First-principles data

When CaCdSe₄C₄N₄ in P-1 (gap: HSE06, wavelength: 589, thickness: 500) is calculated with r²SCAN with independent particles and HSE06's gap, at 589 nm, the index of refraction at λ = 589 nm (if hν is below the direct bandgap) is 2.00 and the birefringence at 589 nm (if below the direct band gap) is 0.600.